At the MACE-MPA-0 (machine-learned potential) level, Nb4AlSiC2 [P-6m2, no. 187] shows a cell volume of 114.9 Å³, a number of formula units Z of 1 and a volume per atom of 14.36 Å³.
According to HSE06, V2MoRh [Fm-3m] has a cell volume of 217.9 Å³ and a number of atoms in the cell of 16.
At the PET-OMat-S (machine-learned potential) level, Cr4C3N [Pm-3m, no. 221] (remark: not the ground state) shows a cell volume (8 atoms) of 68.31 Å³ and a volume per atom of 8.538 Å³.
At the r2SCAN level, Ba2Pt6GeAs [R-3m] shows a cell volume (hexagonal axes, 30 atoms) of 652.1 Å³.
According to HSE06, UAsSe [I4/mmm, no. 139] has a cell volume (12 atoms) of 275.8 Å³.
At the vdW-DF-C09 level, AlB3N3P [Cm] shows a cell volume of 173.3 Å³, a number of formula units Z of 2 and a volume per atom of 10.83 Å³.
At the r²SCAN+U level, Sr2FeO2(BO3) [P-421m, no. 113] shows a cell volume of 226.6 Å³ and a number of formula units Z of 2.
According to LDA, Cd3Zn2S5 [I4/mmm, no. 139] has a cell volume of 356.0 Å³ and a number of formula units Z of 2.